Q: What does r²SCAN+U give for kieserite-type NiSeO₄·H₂O?
A: The magnetization M is 0.0 μB/atom.

Task: estimate the r²SCANh result for NaReO4 [P-1].
Answer: magnetization M 0.0 μB/atom

Task: estimate the r²SCAN+U result for Ba₂CuF₁₄Sn₂ [#15].
Answer: magnetization M 0.1 μB/atom

Task: estimate the SCAN result for Mn2O3 [Pbca] (remark: in its own antiferromagnetic order).
Answer: magnetization M 0.0 μB/atom

Q: What does r²SCAN+rVV10 give for Ba₂La₂O₅ [#62]?
A: The magnetization M is 0.0 μB/atom.

Task: estimate the r²SCAN+U result for SrCa7Mn5Ti3O24 [Cm].
Answer: magnetization M 0.1 μB/atom

Task: estimate the r²SCAN+rVV10 result for Br₈KPu₂Tl [#10].
Answer: magnetization M 0.0 μB/atom

Q: What does DFT (LDA) give for Co₃FePd₂ (112̄0) [#156] (7.8 Å slab)?
A: The magnetization M is 1.5 μB/atom.

Q: What does DFT-HSE06 give for Ag₂Au₃Co₃ [#6]?
A: The magnetization M is 0.0 μB/atom.

Q: What does r²SCAN+rVV10 give for BaPu2Se4 [Cmcm]?
A: The magnetization M is 0.7 μB/atom.

Q: What does LAK give for fcc Ir [#225]?
A: The magnetization M is 0.0 μB/atom.

Q: What does DFT-r2SCAN give for Ga₂Ir₃Mn [#65]?
A: The magnetization M is 0.0 μB/atom.

Task: estimate the optB86b-vdW+SOC result for Fe₂O₆Sr [#162] (remark: not the ground state).
Answer: magnetization M 0.7 μB/atom

Task: estimate the r²SCAN+rVV10 result for Pb3Ti2W2O13 [Fmm2].
Answer: magnetization M 0.0 μB/atom

Q: What does r²SCAN+rVV10 give for CrO₇Pt₂ [#6] (remark: the magnetic order is undecided)?
A: The magnetization M is 0.0 μB/atom.

Q: What does r²SCAN+U+rVV10 give for MnSe2O7 [C2/c]?
A: The magnetization M is 0.0 μB/atom.